| compound | symmetry | functional | result | expt. |
|---|---|---|---|---|
| AlGeF5 | P2_12_12_1 | r²SCAN | modulus of rigidity (G) 23 GPa; Young's modulus of elasticity 54 GPa | - |
| Fe3O2(BO3) ludwigite | Pbam | r2SCAN+U | modulus of rigidity (G) 62.5 GPa; Young's modulus of elasticity 167 GPa; Poisson's ratio (μ) 0.34; ρ 4.76 g/cm^3; inverse volume compressibility 170 GPa; universal anisotropy index A^U 0.95 | density = 4.7 g/cm³ (paigeite) |
| MgSnP2O7 | P-1 | r²SCAN | modulus of rigidity (G) 37.1 GPa; Young's modulus of elasticity 91.8 GPa; Poisson's ratio (μ) 0.24; ρ 3.79 g/cm^3; inverse volume compressibility 51.8 GPa; universal anisotropy index A^U 2.1 | - |
| V4InC3 | P6_3/mmc | r²SCAN | modulus of rigidity (G) 157 GPa; Young's modulus of elasticity 381 GPa; Poisson's ratio (μ) 0.21; ρ 6.70 g/cm^3; inverse volume compressibility 219 GPa; universal anisotropy index A^U 0.04 | - |
| Ba3In2O5Te | P4/mmm | r²SCAN | modulus of rigidity (G) 40.2 GPa; Young's modulus of elasticity 103 GPa; Poisson's ratio (μ) 0.28; ρ 6.48 g/cm^3; inverse volume compressibility 71.8 GPa; universal anisotropy index A^U 0.61 | - |
| GeSeS | I2_12_12_1 | r2SCAN+rVV10 | modulus of rigidity (G) 16 GPa; Young's modulus of elasticity 39 GPa | - |
| SrV4O9 | P4/n | r²SCAN | modulus of rigidity (G) 39 GPa; Young's modulus of elasticity 95 GPa | - |
| Ti4CuZn3 | P4/mmm | r²SCAN | modulus of rigidity (G) 64.2 GPa; Young's modulus of elasticity 163 GPa; Poisson's ratio (μ) 0.27; ρ 6.21 g/cm^3; inverse volume compressibility 120 GPa; universal anisotropy index A^U 1.3 | - |
| BaLa2Zn3 | P4/mmm | r²SCAN | modulus of rigidity (G) 22.9 GPa; Young's modulus of elasticity 57.5 GPa; Poisson's ratio (μ) 0.25; ρ 5.91 g/cm^3; inverse volume compressibility 38.9 GPa; universal anisotropy index A^U 0.25 | - |
| FeP4 | C2221 | r²SCAN | modulus of rigidity (G) 131 GPa; Young's modulus of elasticity 303 GPa | - |
| Fe11B3 | Fm-3m | r²SCAN | modulus of rigidity (G) 90 GPa; Young's modulus of elasticity 232 GPa | - |
| LiAlAs2O7 | C2 | r²SCAN | modulus of rigidity (G) 54.9 GPa; Young's modulus of elasticity 143 GPa; Poisson's ratio (μ) 0.30; ρ 4.13 g/cm^3; inverse volume compressibility 119 GPa; universal anisotropy index A^U 1.1 | LiAlAs2O7 (monoclinic): density = 4.146 g/cm³ (calculated from lattice parameters, X-ray) |
| ZrTi2Ge | Cmcm | r²SCAN | modulus of rigidity (G) 72.7 GPa; Young's modulus of elasticity 183 GPa; Poisson's ratio (μ) 0.26; ρ 5.97 g/cm^3; inverse volume compressibility 126 GPa; universal anisotropy index A^U 0.92 | - |
| Ca2TaPt4Ga3 | P-4m2 | r²SCAN | modulus of rigidity (G) 37.1 GPa; Young's modulus of elasticity 101 GPa; Poisson's ratio (μ) 0.37; ρ 11 g/cm^3; inverse volume compressibility 125 GPa; universal anisotropy index A^U 0.82 | - |
| AgCuB2Se4 | P222_1 | r²SCAN | modulus of rigidity (G) 33 GPa; Young's modulus of elasticity 87 GPa | - |
| La3PbO | Pm-3m | r²SCAN | modulus of rigidity (G) 35 GPa; Young's modulus of elasticity 91 GPa | - |
| Ge4TeSe3 | R3m | r2SCAN+rVV10 | modulus of rigidity (G) 23 GPa; Young's modulus of elasticity 58 GPa | - |
| ordered Mg0.5Zn0.5Te | I-42d | r2SCAN+rVV10 | modulus of rigidity (G) 18 GPa; Young's modulus of elasticity 47 GPa | - |
| ordered TiGa0.25Al0.75 | Pmmm | r²SCAN | modulus of rigidity (G) 78.2 GPa; Young's modulus of elasticity 192 GPa; Poisson's ratio (μ) 0.23; ρ 4.46 g/cm^3; inverse volume compressibility 117 GPa | - |
| CaAuGa2 | Cmcm | r²SCAN | modulus of rigidity (G) 45.7 GPa; Young's modulus of elasticity 114 GPa; Poisson's ratio (μ) 0.25; ρ 8.00 g/cm^3; inverse volume compressibility 75.4 GPa; universal anisotropy index A^U 0.27 | - |
| BaLaAg2 | P4/mmm | r²SCAN | modulus of rigidity (G) 13.8 GPa; Young's modulus of elasticity 36.6 GPa; Poisson's ratio (μ) 0.33; ρ 6.62 g/cm^3; inverse volume compressibility 35.7 GPa; universal anisotropy index A^U 0.22 | - |
| La3ScMg4 | P4/mmm | r²SCAN | modulus of rigidity (G) 18.9 GPa; Young's modulus of elasticity 48.1 GPa; Poisson's ratio (μ) 0.27; ρ 3.95 g/cm^3; inverse volume compressibility 35.1 GPa; universal anisotropy index A^U 5.0 | - |
| Ba8Pt3Ag2 | C2/m | r²SCAN | modulus of rigidity (G) 8.3 GPa; Young's modulus of elasticity 21.7 GPa; Poisson's ratio (μ) 0.32; ρ 5.57 g/cm^3; inverse volume compressibility 19.5 GPa; universal anisotropy index A^U 0.48 | - |
| moganite-type aluminum phosphate | - | r²SCAN | modulus of rigidity (G) 23.8 GPa; Young's modulus of elasticity 53.3 GPa; Poisson's ratio (μ) 0.12; ρ 2.62 g/cm^3; inverse volume compressibility 22.4 GPa; universal anisotropy index A^U 1.2 | AlPO4 (berlinite, P3121): density = 2.62 g/cm³ (298 K), bulk modulus = 29.3 GPa (298 K, adiabatic, constant electric field); AlPO4 (α-quartz type, P3121): shear modulus = 33.02 GPa (298 K, Hill average from single-crystal constants, ultrasonic pulse), Poisson's ratio = 0.09 (298 K, Hill average from single-crystal constants, ultrasonic pulse) |
| Cs4Ni3F10 | Cmce | r2SCAN+U | modulus of rigidity (G) 17.6 GPa; Young's modulus of elasticity 46.1 GPa; Poisson's ratio (μ) 0.31; ρ 4.89 g/cm^3; inverse volume compressibility 39.6 GPa; universal anisotropy index A^U 0.14 | - |
| Rb2BiMoO4(PO4) | Ibca | r²SCAN | modulus of rigidity (G) 19.6 GPa; Young's modulus of elasticity 52.0 GPa; Poisson's ratio (μ) 0.33; ρ 4.63 g/cm^3; inverse volume compressibility 49.5 GPa; universal anisotropy index A^U 2.2 | - |
| AgMgPdF6 | C2/c | r²SCAN | modulus of rigidity (G) 16.6 GPa; Young's modulus of elasticity 45.0 GPa; Poisson's ratio (μ) 0.35; ρ 4.69 g/cm^3; inverse volume compressibility 44.3 GPa; universal anisotropy index A^U 1.1 | - |
| RhZnIn2 | P4_2/mnm | r²SCAN | modulus of rigidity (G) 44 GPa; Young's modulus of elasticity 115 GPa | - |
| Ta6PtSb | Pm-3 | r²SCAN | modulus of rigidity (G) 76.4 GPa; Young's modulus of elasticity 205 GPa; Poisson's ratio (μ) 0.34; ρ 16.3 g/cm^3; inverse volume compressibility 216 GPa; universal anisotropy index A^U 1.1 | - |
| Hf3Pd4P3 | Pnma | r²SCAN | modulus of rigidity (G) 73.5 GPa; Young's modulus of elasticity 195 GPa; Poisson's ratio (μ) 0.32; ρ 11.3 g/cm^3; inverse volume compressibility 184 GPa; universal anisotropy index A^U 0.30 | - |
| La3MgBi5 | P6_3/mcm | r2SCAN+rVV10 | modulus of rigidity (G) 17 GPa; Young's modulus of elasticity 46 GPa | - |
| NaCaB5O6(OH)6·5H2O | P-1 | r2SCAN+rVV10 | modulus of rigidity (G) 19.7 GPa; Young's modulus of elasticity 51.4 GPa; Poisson's ratio (μ) 0.31; ρ 2.05 g/cm^3; inverse volume compressibility 43.0 GPa; universal anisotropy index A^U 1.0 | density = 2 g/cm³ (ulexite) |